DFT results

* Mg2C3 in Pnnm, #58: AM05 volume of the conventional unit cell 125.4 Å³, number of atoms in the cell 10, volume per atom 12.54 Å³
* V2CGe in R3m, #160: SevenNet-l3i5 (machine-learned potential) unit cell volume (hexagonal axes) 143.4 Å³, number of formula units Z 3